DFT (r2SCAN) predicts that GeMgNi [Pnma, no. 62] has a volume of the conventional unit cell (12 atoms) of 179.4 Å³.
revPBE+D3 predicts that rock-salt LaTe [Fm-3m] has a cell volume V (8 atoms) of 258.8 Å³ and a volume per atom of 32.35 Å³.
hybrid DFT (HSE06) gives LaYTe3 [Fddd] a conventional cell volume of 3031 Å³ and a number of formula units Z of 16.
WC predicts that H2La2STe [P-3m1, no. 164] has a cell volume (Z = 1) of 118.8 Å³.
r²SCAN+D4 predicts that B6NP5 [P31m, no. 157] has a unit-cell volume (12 atoms) of 126.1 Å³ and a volume per atom of 10.51 Å³.
r²SCAN+rVV10 gives Bi5Ru3 [Cmce, no. 64] a unit cell volume (Z = 16) of 3319 Å³.
DFT (PBEsol) predicts that I3InK [R3, no. 146] has a cell volume V (hexagonal axes) of 1280 Å³ and a number of formula units Z of 6.
DFT (PBEsol) gives MnRu2PdCo2 [P4mm] (remark: not the ground state) a unit-cell volume (Z = 1) of 73.55 Å³ and a volume per atom of 12.26 Å³.
DFT (r2SCAN) gives CdMgSSe [P3m1, no. 156] a unit cell volume of 103.0 Å³ and a number of formula units Z of 1.
DFT (r2SCAN) gives B4HfY [Pmmm, no. 47] a volume of the unit cell of 65.64 Å³ and a number of atoms in the cell of 6.
r²SCAN+rVV10 predicts that 6H-GaAs [P63mc] has a cell volume (12 atoms) of 269.9 Å³.
GFN1-xTB (tight binding) predicts that Al3GaP4 [Cm, no. 8] has a volume of the unit cell of 346.5 Å³ and a number of formula units Z of 2.
revTPSS predicts that rubidium graphite [Fddd, no. 70] has a unit-cell volume of 966.2 Å³ and a number of atoms in the cell of 72.
r²SCAN+D3(BJ) gives BiInS6Sb2 [Cm, no. 8] a conventional cell volume of 490.5 Å³ and a number of atoms in the cell of 20.
DFT (r2SCAN) gives Ca4CoMnO12Ta2 [P-1, no. 2] a volume of the unit cell of 231.9 Å³, a number of atoms in the cell of 20 and a volume per atom of 11.59 Å³.
DFT (PBEsol) predicts that Ti2Pd3 [Cmcm] has a unit cell volume of 301.0 Å³ and a number of atoms in the cell of 20.
rigid-ion Morse (force field) gives alpha-quartz silica [P3121, no. 152] a cell volume V of 114.1 Å³ and a number of atoms in the cell of 9.
r²SCAN+rVV10 gives HfFe3 [R-3m] a cell volume V (hexagonal axes, Z = 9) of 499.3 Å³.
DFT (r2SCAN) predicts that CrO3Rb3 [P63/mcm, no. 193] has a unit cell volume of 517.3 Å³, a number of formula units Z of 2 and a volume per atom of 36.95 Å³.
revPBE+D3 predicts that Ta2NiS5 [Cmcm] has a unit cell volume of 582.4 Å³ and a number of formula units Z of 4.
hybrid DFT (HSE06) predicts that CuI3Sr [I-4m2, no. 119] has a volume of the unit cell of 397.8 Å³, a number of atoms in the cell of 10 and a volume per atom of 39.78 Å³.
HSEsol predicts that CuSeTl [P4/nmm, no. 129] has a volume of the conventional unit cell (Z = 2) of 135.0 Å³.
hybrid DFT (HSE06) predicts that LuSi2Zr [Amm2, no. 38] has a unit cell volume of 149.1 Å³, a number of atoms in the cell of 8 and a volume per atom of 18.63 Å³.
DFT (PBE) predicts that Co9Cu [Amm2] has a cell volume of 219.0 Å³, a number of formula units Z of 2 and a volume per atom of 10.95 Å³.
rVV10 gives B2 CoAl [Pm-3m] a unit cell volume of 23.38 Å³ and a number of atoms in the cell of 2.
optB88-vdW gives AuBaCa2La [P4/mmm, no. 123] a unit cell volume (5 atoms) of 197.7 Å³.
BLYP gives AgF2Na [P4/mmm, no. 123] a volume of the unit cell of 61.71 Å³ and a number of formula units Z of 1.
DFT (r2SCAN) gives Bi3Sc3Zr2 [P63/mcm, no. 193] a cell volume of 387.8 Å³ and a number of formula units Z of 2.
DFT (r2SCAN) predicts that Bi4Pt3Th3 [R3m, no. 160] has a cell volume V (hexagonal axes, Z = 3) of 927.6 Å³ and a volume per atom of 30.92 Å³.
MACE-MPA-0 (machine-learned potential) predicts that lithium orthogermanate [Cmcm, no. 63] has a unit-cell volume of 364.2 Å³ and a number of formula units Z of 4.
DFT (r2SCAN) predicts that triclinic silver dimolybdate has a volume of the unit cell of 301.6 Å³ and a number of formula units Z of 2.
RPBE predicts that NiSn2 [P-3m1, no. 164] has a unit-cell volume of 64.48 Å³, a number of atoms in the cell of 3 and a volume per atom of 21.49 Å³.